When a rhombohedral LaCuO2(01-12)/cubic BaZrO3(100) junction is calculated with r2SCAN+rVV10, the work of separation is 1.09 J/m², the shortest distance across is 2.12 Å and the interface dipole is -0.0281 eV.
We ran DFT (r2SCAN) on Re2CN3 (P21) and found that its shear modulus is 172 GPa and its Young's modulus is 447 GPa.
We ran optB86b-vdW on Nb3Se2 (I4/mmm) and found that its net moment is 0.00 μB per atom.
We ran HSEsol on NiPtPb2 (No. 164) and found that its volume is 19.6 Å³ per atom.
We ran hybrid DFT (HSE06) on phosphorus at the sulfur position (P_S) in HfS2 (No. 166) and found that its transition level above valence band (0/-1) is 0.68 eV and its transition level below conduction band (0/-1) is 1.10 eV.
When Gd5Y3O12 (No. 24) is calculated with hybrid DFT (HSE06), the computed least direct gap is 5.33 eV and the computed band gap with spin-orbit coupling is 5.28 eV.
When a cubic Au(110)/monoclinic TlAsS2(001) junction, coincidence cell 2 is calculated with r2SCAN+rVV10 (remark: this method failed a lab check: work of separation), the work of separation is 0.842 J/m².
We ran r2SCAN+rVV10 with HSE06 band edges on zinc at the indium position (Zn_In) in AgMg2InTe4 (No. 121) (in the growth regime where the defect forms most readily) and found that its formation energy with Fermi level at valence band top (charge 0) is 1.20 eV and its formation energy with Fermi level at valence band top (charge -1) is 1.35 eV.
When CuCoMnO4 (No. 20) is calculated with r2SCAN+U, the mean Bader charge (Cu) is 1.23 e, the mean Bader charge (Co) is 1.40 e, the mean Bader charge (Mn) is 2.00 e and the mean Bader charge (O) is -1.16 e.
We ran M06-2X on Ba3TiSe5 (No. 140) (fixed Ba3SiSe5 cell) and found that its computed smallest direct gap is 3.865 eV.
When V4Ru5In (No. 123) is calculated with DFT (r2SCAN), the colour CIELAB (L*) is 82, the colour CIELAB (a*) is 0.00, the colour CIELAB (b*) is -2 and the colour CIELAB (C*) is 2.
We ran DFT (r2SCAN) on Sc4GaAlN2 (No. 187) and found that its energy of formation is -1.29 eV per atom.